Computed values

- CaPdIn2 (space group #63): Meep, on r²SCAN+rVV10 photomask dense-line image contrast 94.0 %, mask ΔBF between two pitches 11.5 nm
- Sc3MgCu4 (space group #123): Meep, on r²SCAN photomask dense-line image contrast 92.3 %, mask ΔBF between two pitches 11.8 nm